LiBr (P6$_{3}$/mmc); r2SCAN+D4; unit-cell volume (Z = 2): 95.40 Å³
Zr2Cu2Sn (P4/mbm); r²SCAN; unit-cell volume (10 atoms): 180.6 Å³; volume per atom: 18.06 Å³
InI (Cmcm); r2SCAN+rVV10; unit-cell volume: 288.0 Å³; number of formula units Z: 4; volume per atom: 36.00 Å³
Li$_{2}$Sn$_{2}$S$_{3}$ (C2/m); r²SCAN; unit-cell volume: 307.0 Å³; number of formula units Z: 2; volume per atom: 21.93 Å³
RbZnVO$_{4}$ (P2$_{1}$/c); r²SCAN; unit-cell volume (Z = 4): 473.5 Å³
LiBS$_{2}$ (Pna2$_{1}$); r²SCAN; unit-cell volume: 238.6 Å³; number of formula units Z: 4
Si3Sn2C (P321); SevenNet-l3i5 (machine-learned potential); unit-cell volume (Z = 2): 250.9 Å³
TiMo$_{2}$TaS$_{8}$ (P-6m2); r2SCAN+D3(BJ); unit-cell volume (Z = 1): 222.6 Å³
Zr2SiGeO8 (I-4m2); PBEsol; unit-cell volume: 272.8 Å³; number of formula units Z: 2
Sc$_{2}$SCl$_{2}$ (P-3m1); r2SCAN+rVV10; unit-cell volume: 103.0 Å³; number of formula units Z: 1
GeSiO$_{4}$ (C2); PET-OMat-S (machine-learned potential); unit-cell volume: 390.6 Å³; number of formula units Z: 4; volume per atom: 16.27 Å³
ScCo$_{2}$Sn (P4/mmm); PBEsol; unit-cell volume: 57.72 Å³; number of atoms in the cell: 4